DFT results

Zr$_3$InF$_{13}$ [R$\bar{3}$m] | r2SCAN+rVV10 | magnetic moment: 0.00 μB/formula unit